- EuIBr (Pnma): r2SCAN+rVV10 absolute value of the nuclear quadrupole coupling constant of iodine 147 MHz, frequency of the uppermost I NQR line 44.1 MHz, principal component of the electric field gradient at the bromine site 5.22 ×10²¹ V/m², electric field gradient asymmetry η at the bromine nucleus 0.24, absolute value of the nuclear quadrupole coupling constant of bromine 39.0 MHz, frequency of the uppermost Br NQR line 19.7 MHz
- CaGa₄Pt₂Sr (Amm2, orthorhombic): r2SCAN absolute value of the nuclear quadrupole coupling constant of calcium 3.12 MHz, frequency of the uppermost Ca NQR line 0.605 MHz